Calculated properties

compound	space group	functional	result
HfZrTaSe6	Cm	HSE06+D3(BJ)	unit cell volume 401.9 Å³; number of atoms in the cell 18
TaNbO5	No. 107	PBE	cell volume V (14 atoms) 267.7 Å³
RuCo2Ni2Si10	R-3m	SevenNet-l3i5 (machine-learned potential)	unit cell volume (hexagonal axes, 45 atoms) 604.6 Å³
Cr2Mo5	No. 12	MACE-MPA-0 (machine-learned potential)	unit cell volume 205.2 Å³; number of formula units Z 2
MgY2Ag	No. 123	PBEsol	unit-cell volume (4 atoms) 98.12 Å³
VCr2Sn	Ama2	MACE-MPA-0 (machine-learned potential)	cell volume (Z = 4) 237.6 Å³; volume per atom 14.85 Å³
CsRbCd2F6	P4/mmm	r²SCAN+rVV10	cell volume V (10 atoms) 172.6 Å³
TaZnAl	No. 63	r²SCAN	unit cell volume 358.1 Å³; number of atoms in the cell 24
K2Sr2CuO2(CO3)2	No. 64	r²SCAN	unit cell volume (Z = 4) 805.2 Å³
Ni6ZnGe	No. 187	r²SCAN	unit-cell volume 88.35 Å³; number of formula units Z 1
Fe2Ni4MgHgN2	I4/mmm	MACE-MPA-0 (machine-learned potential)	cell volume (20 atoms) 232.0 Å³
BaBePH	No. 156	SevenNet-l3i5 (machine-learned potential)	unit cell volume (Z = 1) 70.62 Å³
Hf4AuGeC2	P-6m2	PET-OMat-S (machine-learned potential)	volume of the unit cell (Z = 1) 130.1 Å³
selenium	No. 51	LDA	unit cell volume (4 atoms) 86.09 Å³
Cs3Mn2ZnF9	P63/mmc	PBE+U	volume of the unit cell (Z = 2) 518.1 Å³
KHBr2	No. 15	r²SCAN+D3(BJ)-ATM	conventional cell volume (16 atoms) 485.4 Å³; volume per atom 30.34 Å³
C40 VSi2	P6422	PBEsol	cell volume V (9 atoms) 112.0 Å³
Ti4B2C2O	No. 194	r²SCAN	unit cell volume 171.7 Å³; number of atoms in the cell 18
Sr3Sn4Se7	No. 8	r²SCAN+rVV10	cell volume 811.7 Å³; number of atoms in the cell 28
Zr5Ru	No. 65	r²SCAN+SOC	unit cell volume (12 atoms) 255.7 Å³
Rb3NaAuICl2	No. 6	MACE-MPA-0+D3(BJ) (machine-learned potential)	cell volume V (8 atoms) 289.2 Å³
Li2BaS2	No. 139	r²SCAN+rVV10	cell volume (10 atoms) 200.4 Å³; volume per atom 20.04 Å³
InGaAlPTe3	Cm	PBEsol	unit cell volume (Z = 2) 402.0 Å³; volume per atom 28.71 Å³
fcc Ir	Fm-3m	PBE	unit cell volume (4 atoms) 58.11 Å³
silver chromium disulfide	No. 160	PBE	cell volume V (hexagonal axes) 221.3 Å³; number of formula units Z 3; volume per atom 18.44 Å³
Sr23ZnZr4O32	Cm	PBE0	cell volume (Z = 2) 2066 Å³
Hg3SnSeTe3	No. 160	LDA	cell volume V (hexagonal axes) 617.8 Å³; number of formula units Z 3; volume per atom 25.74 Å³
Mg7Au	C2/m	r²SCAN	volume of the conventional unit cell 336.5 Å³; number of formula units Z 2; volume per atom 21.03 Å³
Na2TaNbO6	No. 148	PBE	unit cell volume (hexagonal axes) 363.8 Å³; number of formula units Z 3
SrGa2GeO6	No. 12	HSE06	unit cell volume (20 atoms) 259.2 Å³
Fr2TiF6	No. 164	r²SCAN+U	cell volume 176.7 Å³; number of atoms in the cell 9; volume per atom 19.63 Å³
InGaSSe	No. 156	PBE+D3(BJ)	cell volume (8 atoms) 202.9 Å³